Simulation summary

At the DFT-r2SCAN level, BaPdSi4 (C2/m) shows a colour parameter L* of 77, a CIELAB a* of 0.00, a CIELAB b* of 0.00 and a chroma (C*_ab) of 0.00.
At the DFT-r2SCAN level, Mg3ZrZn4 (P4/mmm) shows a colour parameter L* of 80, a CIELAB a* of 1, a CIELAB b* of 0.00 and a chroma (C*_ab) of 1.
According to DFT-r2SCAN, CoIr4Ga3 (I4/mmm) has a colour parameter L* of 75, a CIELAB a* of 1, a CIELAB b* of -1 and a chroma (C*_ab) of 1.
At the DFT-r2SCAN level, HfZrPt (Fmmm) shows a colour parameter L* of 80, a CIELAB a* of 1, a CIELAB b* of 5 and a chroma (C*_ab) of 5.
According to DFT-r2SCAN, VRhPt (Cmcm) has a colour parameter L* of 85, a CIELAB a* of -2, a CIELAB b* of 1 and a chroma (C*_ab) of 2.
According to DFT-r2SCAN, Ta2NbRu3 (P4/mmm) has a colour parameter L* of 78, a CIELAB a* of 2, a CIELAB b* of -2 and a chroma (C*_ab) of 3.
According to DFT-r2SCAN, ZrNiSi2 (Cmcm) has a colour parameter L* of 78, a CIELAB a* of 2, a CIELAB b* of 2 and a chroma (C*_ab) of 2.
According to DFT-r2SCAN, Hf2TcRu (Fm-3m) has a colour parameter L* of 77, a CIELAB a* of -4, a CIELAB b* of 1 and a chroma (C*_ab) of 4.
According to DFT-r2SCAN, LaAuGaAl2 (Imm2) has a colour parameter L* of 80, a CIELAB a* of 0.00, a CIELAB b* of 4 and a chroma (C*_ab) of 4.
According to DFT-r2SCAN, LiCu2Sn (P63/mmc) has a colour parameter L* of 66, a CIELAB a* of 6, a CIELAB b* of -10 and a chroma (C*_ab) of 12.
At the DFT-r2SCAN level, anti-CdI2-type dititanium oxide shows a colour parameter L* of 76, a CIELAB a* of 1, a CIELAB b* of 6 and a chroma (C*_ab) of 6.
According to DFT-r2SCAN, Zr3C2S (P63/mmc) has a colour parameter L* of 72, a CIELAB a* of 3, a CIELAB b* of 12 and a chroma (C*_ab) of 12.